Computed values

r2SCAN+rVV10 run on Y5PtSb2 (Pnma) finished: energy above the convex hull = 0.0 meV per atom, cohesive energy = 5.31 eV per atom, electronic density of states at the Fermi level N(EF) = 0.46 per eV per atom, unenhanced Sommerfeld coefficient γ = 8.64 mJ/(mol K²), mass per unit volume = 6.77 g/cm3, energy of formation including the spin-orbit interaction = -1.126 eV per atom
DFT-r2SCAN run on In3 Pd1 Rh2 Y3 (P-62m) finished: energy above the convex hull = 6 meV per atom, cohesive energy = 4.69 eV per atom, electronic density of states at the Fermi level N(EF) = 0.57 per eV per atom, unenhanced Sommerfeld coefficient γ = 12.15 mJ/(mol K²), mass per unit volume = 8.00 g/cm3
DFT-r2SCAN run on Ru2 Sc1 Ta1 (Pmma) finished: energy above the convex hull = 23 meV per atom, cohesive energy = 6.80 eV per atom, electronic density of states at the Fermi level N(EF) = 0.22 per eV per atom, unenhanced Sommerfeld coefficient γ = 2.08 mJ/(mol K²), mass per unit volume = 11.1 g/cm3, energy of formation including the spin-orbit interaction = -0.661 eV per atom
DFT-r2SCAN run on U2Co3Ge (P63/mmc) finished: energy above the convex hull = 0.0 meV per atom, cohesive energy = 5.10 eV per atom, electronic density of states at the Fermi level N(EF) = 0.99 per eV per atom, unenhanced Sommerfeld coefficient γ = 13.98 mJ/(mol K²), mass per unit volume = 13.8 g/cm3, energy of formation including the spin-orbit interaction = -0.305 eV per atom
DFT-r2SCAN run on Al1 Ni1 Ta1 (Amm2) finished: energy above the convex hull = 34 meV per atom, cohesive energy = 5.86 eV per atom, electronic density of states at the Fermi level N(EF) = 0.77 per eV per atom, unenhanced Sommerfeld coefficient γ = 5.43 mJ/(mol K²), mass per unit volume = 10.61 g/cm3, energy of formation including the spin-orbit interaction = -0.457 eV per atom
r2SCAN+U run on Cr1 Fe1 Ir1 O6 (P-31c) finished: energy above the convex hull = 90 meV per atom, electronic density of states at the Fermi level N(EF) = 0.11 per eV per atom, unenhanced Sommerfeld coefficient γ = 2.25 mJ/(mol K²), mass per unit volume = 7.13 g/cm3, energy of formation including the spin-orbit interaction = -1.460 eV per atom
DFT-r2SCAN run on Zr3InN (P4/mbm) finished: energy above the convex hull = 67 meV per atom, cohesive energy = 5.84 eV per atom, electronic density of states at the Fermi level N(EF) = 0.47 per eV per atom, unenhanced Sommerfeld coefficient γ = 5.55 mJ/(mol K²), mass per unit volume = 7.28 g/cm3
DFT-r2SCAN run on Cu1 Fe2 Ni1 (Pmmm) finished: energy above the convex hull = 70 meV per atom, cohesive energy = 4.46 eV per atom, electronic density of states at the Fermi level N(EF) = 0.48 per eV per atom, unenhanced Sommerfeld coefficient γ = 4.56 mJ/(mol K²), mass per unit volume = 8.49 g/cm3
DFT-r2SCAN run on Pd1 Zn1 Zr1 (Immm) finished: energy above the convex hull = 24 meV per atom, cohesive energy = 4.33 eV per atom, electronic density of states at the Fermi level N(EF) = 0.56 per eV per atom, unenhanced Sommerfeld coefficient γ = 3.96 mJ/(mol K²), mass per unit volume = 8.76 g/cm3
DFT-r2SCAN run on Sc4Pt2AgAu (R-3m) finished: energy above the convex hull = 12 meV per atom, cohesive energy = 5.17 eV per atom, electronic density of states at the Fermi level N(EF) = 0.65 per eV per atom, unenhanced Sommerfeld coefficient γ = 12.32 mJ/(mol K²), mass per unit volume = 9.78 g/cm3, energy of formation including the spin-orbit interaction = -0.953 eV per atom
DFT-r2SCAN run on Ag1 Cu1 Mg1 (P4/nmm) finished: energy above the convex hull = 66 meV per atom, cohesive energy = 2.90 eV per atom, electronic density of states at the Fermi level N(EF) = 0.29 per eV per atom, unenhanced Sommerfeld coefficient γ = 2.04 mJ/(mol K²), mass per unit volume = 6.85 g/cm3
DFT-r2SCAN run on Ba3 Ge4 Pd2 (C2/m) finished: energy above the convex hull = 40 meV per atom, cohesive energy = 4.04 eV per atom, electronic density of states at the Fermi level N(EF) = 0.41 per eV per atom, unenhanced Sommerfeld coefficient γ = 8.64 mJ/(mol K²), mass per unit volume = 6.21 g/cm3
DFT-r2SCAN run on In2 Rh3 Sc1 (P-3m1) finished: energy above the convex hull = 5 meV per atom, cohesive energy = 4.98 eV per atom, electronic density of states at the Fermi level N(EF) = 0.34 per eV per atom, unenhanced Sommerfeld coefficient γ = 4.80 mJ/(mol K²), mass per unit volume = 9.86 g/cm3
DFT-r2SCAN run on Al2 Fe1 Zr1 (P21/m) finished: energy above the convex hull = 86 meV per atom, cohesive energy = 4.76 eV per atom, electronic density of states at the Fermi level N(EF) = 0.33 per eV per atom, unenhanced Sommerfeld coefficient γ = 3.16 mJ/(mol K²), mass per unit volume = 5.14 g/cm3
DFT-r2SCAN run on Ga6 Hf4 Ir7 (Im-3m) finished: energy above the convex hull = 48 meV per atom, cohesive energy = 6.21 eV per atom, electronic density of states at the Fermi level N(EF) = 0.74 per eV per atom, unenhanced Sommerfeld coefficient γ = 29.6 mJ/(mol K²), mass per unit volume = 15.22 g/cm3, energy of formation including the spin-orbit interaction = -0.779 eV per atom
DFT-r2SCAN run on Au5 Ge2 La1 (Immm) finished: energy above the convex hull = 48 meV per atom, cohesive energy = 3.97 eV per atom, electronic density of states at the Fermi level N(EF) = 0.34 per eV per atom, unenhanced Sommerfeld coefficient γ = 6.32 mJ/(mol K²), mass per unit volume = 12.99 g/cm3, energy of formation including the spin-orbit interaction = -0.381 eV per atom